Calculated properties

r²SCAN+U predicts that Ca₉Y₃Co₄O₂₄ [P1, triclinic] has an n-type DOS effective mass of 9.6 m₀, a N_C (300 K) of 7.4e+20 per cm³, a gap to the next-higher conduction band in the same spin channel of 0.21 eV, a separation between E_c↑ and E_c↓ of 0.74 eV, an effective hole mass of 13 m₀ and a hole DOS mass m_dh of 5.8 m₀.

r²SCAN+U gives Zn₃Co₂Fe₁₂O₂₄ [Imm2, orthorhombic] an n-type DOS effective mass of 6.0 m₀, a N_C (300 K) of 3.7e+20 per cm³, a gap to the next-higher conduction band in the same spin channel of 0.00 eV, a separation between E_c↑ and E_c↓ of 1.02 eV, an effective hole mass of 6.0 m₀ and a hole DOS mass m_dh of 4.4 m₀.

r2SCAN gives RbPu(SO₄)₂ [P2/c, monoclinic] an n-type DOS effective mass of 34 m₀, a N_C (300 K) of 4.9e+21 per cm³, a gap to the next-higher conduction band in the same spin channel of 0.03 eV, a hole DOS mass m_dh of 27 m₀, a N_v at 300 K of 3.4e+21 per cm³ and a separation of the two highest valence bands in the VBM spin channel of 0.18 eV.

r²SCAN+U gives V25O32 [P1] an n-type DOS effective mass of 9.5 m₀, a N_C (300 K) of 7.3e+20 per cm³, a gap to the next-higher conduction band in the same spin channel of 0.07 eV, an effective hole mass of 50 m₀, a hole DOS mass m_dh of 13 m₀ and a N_v at 300 K of 1.2e+21 per cm³.

r²SCAN+rVV10 predicts that C9H12O8Zn [P-1] has an n-type DOS effective mass of 4.3 m₀, a N_C (300 K) of 2.2e+20 per cm³, an energy offset of the second conduction band from the first of 0.57 eV, an effective hole mass of 30 m₀, a hole DOS mass m_dh of 12 m₀ and a N_v at 300 K of 1.1e+21 per cm³.

r²SCAN+rVV10 predicts that K₂BaI₄ [C2/m, monoclinic] has an n-type DOS effective mass of 1.1 m₀, a N_C (300 K) of 3.1e+19 per cm³, an energy offset of the second conduction band from the first of 0.88 eV, an effective hole mass of 3.6 m₀, a hole DOS mass m_dh of 8.1 m₀ and a N_v at 300 K of 5.8e+20 per cm³.

r2SCAN predicts that YBS₃ [P2₁/c, monoclinic] has an n-type DOS effective mass of 1.7 m₀, a N_C (300 K) of 5.7e+19 per cm³, an energy offset of the second conduction band from the first of 0.00 eV, an effective hole mass of 1.5 m₀, a hole DOS mass m_dh of 2.8 m₀ and a N_v at 300 K of 1.1e+20 per cm³.

r²SCAN+rVV10 gives Rb₂Na₂ThTe₄ [C2/m, monoclinic] an n-type DOS effective mass of 1.6 m₀, a N_C (300 K) of 4.9e+19 per cm³, an energy offset of the second conduction band from the first of 0.73 eV, an effective hole mass of 1.2 m₀, a hole DOS mass m_dh of 2.3 m₀ and a N_v at 300 K of 8.9e+19 per cm³.

r²SCAN+rVV10 predicts that KPb₂ScCl₈ [P2/m, monoclinic] has an n-type DOS effective mass of 1.5 m₀, a N_C (300 K) of 4.5e+19 per cm³, an energy offset of the second conduction band from the first of 0.21 eV, an effective hole mass of 1.7 m₀, a hole DOS mass m_dh of 2.0 m₀ and a N_v at 300 K of 7.3e+19 per cm³.

r²SCAN+rVV10 gives Cs2HgBr4 [Pnma] an n-type DOS effective mass of 0.56 m₀, a N_C (300 K) of 1e+19 per cm³, an energy offset of the second conduction band from the first of 0.21 eV, an effective hole mass of 1.3 m₀, a hole DOS mass m_dh of 3.0 m₀ and a N_v at 300 K of 1.3e+20 per cm³.

r²SCAN+U gives Li₂Co₃MnO₈ [C2/m, monoclinic] an n-type DOS effective mass of 7.8 m₀, a N_C (300 K) of 5.5e+20 per cm³, a gap to the next-higher conduction band in the same spin channel of 0.07 eV, an effective hole mass of 2.8 m₀, a hole DOS mass m_dh of 2.7 m₀ and a N_v at 300 K of 1.1e+20 per cm³.

r2SCAN predicts that RbUO3Br [P21/m] has an n-type DOS effective mass of 20 m₀, a N_C (300 K) of 2.2e+21 per cm³, an energy offset of the second conduction band from the first of 0.00 eV, an effective hole mass of 5.2 m₀, a hole DOS mass m_dh of 5.5 m₀ and a N_v at 300 K of 3.2e+20 per cm³.

r²SCAN+rVV10 predicts that CsAgHBr₃ [C2/m, monoclinic] has an n-type DOS effective mass of 0.56 m₀, a N_C (300 K) of 1e+19 per cm³, an energy offset of the second conduction band from the first of 1.13 eV, an effective hole mass of 1.6 m₀, a hole DOS mass m_dh of 2.5 m₀ and a N_v at 300 K of 1e+20 per cm³.

r²SCAN+U gives Na₄CoRh₃O₈ [R-3m, rhombohedral] an n-type DOS effective mass of 3.7 m₀, a N_C (300 K) of 1.8e+20 per cm³, an energy offset of the second conduction band from the first of 0.21 eV, an effective hole mass of 4.1 m₀, a hole DOS mass m_dh of 7.4 m₀ and a N_v at 300 K of 5e+20 per cm³.

r2SCAN gives KNaHfO₃ [C2/c, monoclinic] an n-type DOS effective mass of 0.49 m₀, a N_C (300 K) of 8.7e+18 per cm³, an energy offset of the second conduction band from the first of 1.34 eV, an effective hole mass of 4.3 m₀, a hole DOS mass m_dh of 5.2 m₀ and a N_v at 300 K of 3e+20 per cm³.

r2SCAN predicts that Na2ZnGeO4 [Pc] has an n-type DOS effective mass of 0.38 m₀, a N_C (300 K) of 5.9e+18 per cm³, an energy offset of the second conduction band from the first of 3.26 eV, an effective hole mass of 7.8 m₀, a hole DOS mass m_dh of 11 m₀ and a N_v at 300 K of 9.2e+20 per cm³.

r2SCAN gives TiGeO₄ [P2₁/c, monoclinic] an n-type DOS effective mass of 1.5 m₀, a N_C (300 K) of 4.8e+19 per cm³, an energy offset of the second conduction band from the first of 0.20 eV, an effective hole mass of 1.7 m₀, a hole DOS mass m_dh of 1.7 m₀ and a N_v at 300 K of 5.6e+19 per cm³.

r²SCAN+U gives LiWO₃ [C2/m, monoclinic] an n-type DOS effective mass of 13 m₀, a N_C (300 K) of 1.2e+21 per cm³, an energy offset of the second conduction band from the first of 0.60 eV, an effective hole mass of 2.3 m₀, a hole DOS mass m_dh of 2.8 m₀ and a N_v at 300 K of 1.1e+20 per cm³.

r²SCAN+rVV10 gives C₆H₈N₁₀S₂Zn [P-1, triclinic] an n-type DOS effective mass of 7.8 m₀, a N_C (300 K) of 5.5e+20 per cm³, an energy offset of the second conduction band from the first of 0.04 eV, an effective hole mass of 13 m₀, a hole DOS mass m_dh of 12 m₀ and a N_v at 300 K of 1e+21 per cm³.

r²SCAN+rVV10 predicts that Rb₂CeCuCl₈ [P-1, triclinic] has an n-type DOS effective mass of 32 m₀, a N_C (300 K) of 4.6e+21 per cm³, a gap to the next-higher conduction band in the same spin channel of 0.01 eV, an effective hole mass of 17 m₀, a hole DOS mass m_dh of 11 m₀ and a N_v at 300 K of 9.2e+20 per cm³.

r2SCAN gives LaNpN₂Te [Cmcm, orthorhombic] an n-type DOS effective mass of 6.3 m₀, a N_C (300 K) of 4e+20 per cm³, a gap to the next-higher conduction band in the same spin channel of 0.00 eV, a separation between E_c↑ and E_c↓ of 0.88 eV, an effective hole mass of 1.9 m₀ and a hole DOS mass m_dh of 3.0 m₀.

r²SCAN+U gives SrMgVF₆ [P-31c, trigonal] an n-type DOS effective mass of 0.35 m₀, a N_C (300 K) of 5.2e+18 per cm³, a gap to the next-higher conduction band in the same spin channel of 1.26 eV, a separation between E_c↑ and E_c↓ of 0.23 eV, a hole DOS mass m_dh of 41 m₀ and a N_v at 300 K of 6.5e+21 per cm³.

r²SCAN+rVV10 gives C19H24N4O2 [P1] an n-type DOS effective mass of 3.9 m₀, a N_C (300 K) of 2e+20 per cm³, an energy offset of the second conduction band from the first of 0.17 eV, an effective hole mass of 5.7 m₀, a hole DOS mass m_dh of 7.1 m₀ and a N_v at 300 K of 4.8e+20 per cm³.

r2SCAN gives BaCoOS [Cmcm] an n-type DOS effective mass of 5.4 m₀, a N_C (300 K) of 3.1e+20 per cm³, a gap to the next-higher conduction band in the same spin channel of 0.00 eV, an effective hole mass of 4.8 m₀, a hole DOS mass m_dh of 6.4 m₀ and a N_v at 300 K of 4e+20 per cm³.